First-principles data

formula, space group, lab value, functional, spin magnetization μ₀M [T]
TiNbNi₂Si₄, "P4mm, No. 99", -, r²SCAN with spin–orbit coupling, 0.15
Mn₂Co₂GeSi, "Pmc2₁, No. 26", -, r²SCAN with spin–orbit coupling, 1.24
Ca₂Ni₉Ga, "Cmmm, No. 65", -, r²SCAN with spin–orbit coupling, 0.22
VCo2Ir, P4/mmm, -, r²SCAN with spin–orbit coupling, 0.42
K3FeV2O8, P-3m1, -, r²SCAN with spin–orbit coupling, 0.29
MgVFe4, F-43m, -, r²SCAN with spin–orbit coupling, 1.02
Mo₃CrGa₂C₂, "P3m1, No. 156", -, r²SCAN with spin–orbit coupling, 0.27
Cr₃Ni₅, "Cmmm, No. 65", -, r²SCAN with spin–orbit coupling, 0.57
L10 Ni2FeGa, I4/mmm, Ni2FeGa (orthorhombic martensite): saturation moment per atom = 0.792 μB (5 K), r²SCAN with spin–orbit coupling, 1.05
FePt₃Cu, "C2/c, No. 15", -, r²SCAN with spin–orbit coupling, 0.67
MnNi15Sb4, P4/mmm, -, r²SCAN with spin–orbit coupling, 0.32
CaFe₃Si₂, "P6₃/mmc, No. 194", -, r²SCAN with spin–orbit coupling, 0.73
CsBaMnS₄, "P2₁/m, No. 11", -, r²SCAN with spin–orbit coupling, 0.12
Ni3Pt, P63/mmc, Ni0.75Pt0.25 (alloy): saturation moment per atom = 0.44 μB, r²SCAN with spin–orbit coupling, 0.70
Ni₂PtCu₅, "I4/mmm, No. 139", -, r²SCAN with spin–orbit coupling, 0.05
Nb₄FeSi₃, "I4/mcm, No. 140", -, r²SCAN with spin–orbit coupling, 0.24
CrTi₂Se₄, "C2/m, No. 12", -, r²SCAN with spin–orbit coupling, 0.49
FeNi₅, "C2/m, No. 12", -, r²SCAN with spin–orbit coupling, 1.16
NiRh4ZnIn2, P4/mmm, -, r²SCAN with spin–orbit coupling, 0.23
Sc₂MnRu₅B₂, "P4/mbm, No. 127", -, r²SCAN with spin–orbit coupling, 0.18
CrFeNi6, P4/mmm, -, r²SCAN with spin–orbit coupling, 1.29
V₃Co₃Ga₂, "Pn3̄m, No. 224", -, r²SCAN with spin–orbit coupling, 0.32
K₂MnBr₅, "I4mm, No. 107", -, r²SCAN with spin–orbit coupling, 0.18
SrFeTeO6, P-31c, -, r²SCAN with spin–orbit coupling, 0.38